Simulation summary

## InAl3P2Sb2 (R3m)
GGA-PBEsol results
volume: 25.8 Å³/atom

## ordered SnS0.5Se0.25Te0.25 (P4mm)
DFT-LDA results
lowest ω_opt(Γ) (< 0 if imaginary): -60.07 1/cm